Simulation summary

When Na3LiNb4O12 (R-3) is calculated with DFT-PBEsol, the G-modulus is 36 GPa and the Young's modulus of elasticity is 93 GPa.
We ran r2SCAN+rVV10 on BaGa2I6 (No. 146) and found that its G-modulus is 4 GPa and its Young's modulus of elasticity is 11 GPa.
We ran r2SCAN+rVV10 on La3AlTe6 (No. 36) and found that its G-modulus is 17.8 GPa, its Young's modulus of elasticity is 46.6 GPa, its lateral contraction ratio ν is 0.31, its ρ is 5.61 g cm⁻³, its bulk modulus B is 40.2 GPa and its universal elastic anisotropy index is 0.19.
We ran DFT-r2SCAN on PtS (No. 84) and found that its G-modulus is 56 GPa and its Young's modulus of elasticity is 150 GPa.
When SrTh2H6 (Immm) is calculated with DFT-r2SCAN, the G-modulus is 37 GPa and the Young's modulus of elasticity is 96 GPa.
When Y7ScO12 (No. 15) is calculated with DFT-r2SCAN, the G-modulus is 67.3 GPa, the Young's modulus of elasticity is 176 GPa, the lateral contraction ratio ν is 0.31, the ρ is 4.91 g cm⁻³, the bulk modulus B is 151 GPa and the universal elastic anisotropy index is 0.09.
We ran r2SCAN+D4 on Li5BiS4 (No. 71) and found that its G-modulus is 25 GPa and its Young's modulus of elasticity is 63 GPa.
When Ba2InGaS5 (No. 36) is calculated with r2SCAN+rVV10, the G-modulus is 19.7 GPa, the Young's modulus of elasticity is 52.1 GPa, the lateral contraction ratio ν is 0.32, the ρ is 4.53 g cm⁻³, the bulk modulus B is 48.0 GPa and the universal elastic anisotropy index is 2.4.
We ran DFT-r2SCAN on TlHoTe2 (No. 166) and found that its G-modulus is 21 GPa and its Young's modulus of elasticity is 53 GPa.
When HfTi6Mn2 (No. 12) is calculated with DFT-r2SCAN, the G-modulus is 62.0 GPa, the Young's modulus of elasticity is 161 GPa, the lateral contraction ratio ν is 0.30, the ρ is 6.64 g cm⁻³, the bulk modulus B is 134 GPa and the universal elastic anisotropy index is 0.44.
When K2PbTe2 (C2/c) is calculated with r2SCAN+rVV10, the G-modulus is 3 GPa and the Young's modulus of elasticity is 9 GPa.
We ran DFT-r2SCAN on SrPd4CuSn2 (No. 166) and found that its G-modulus is 25.7 GPa, its Young's modulus of elasticity is 69.9 GPa, its lateral contraction ratio ν is 0.36, its ρ is 8.65 g cm⁻³, its bulk modulus B is 74.1 GPa and its universal elastic anisotropy index is 1.7.
We ran DFT-r2SCAN on Sc3SiC (No. 221) and found that its G-modulus is 94.2 GPa, its Young's modulus of elasticity is 222 GPa, its lateral contraction ratio ν is 0.18, its ρ is 3.37 g cm⁻³, its bulk modulus B is 114 GPa and its universal elastic anisotropy index is 0.13.
We ran DFT-r2SCAN on MgNiN (No. 123) and found that its G-modulus is 80.3 GPa, its Young's modulus of elasticity is 202 GPa, its lateral contraction ratio ν is 0.26, its ρ is 4.67 g cm⁻³, its bulk modulus B is 125 GPa and its universal elastic anisotropy index is 1.7.
We ran DFT-r2SCAN on MnPd14Au (No. 123) and found that its G-modulus is 54.4 GPa, its Young's modulus of elasticity is 148 GPa, its lateral contraction ratio ν is 0.36, its ρ is 12 g cm⁻³, its bulk modulus B is 177 GPa and its universal elastic anisotropy index is 1.2.
We ran DFT-r2SCAN on CuMg2InSe4 (No. 121) and found that its G-modulus is 20 GPa and its Young's modulus of elasticity is 53 GPa.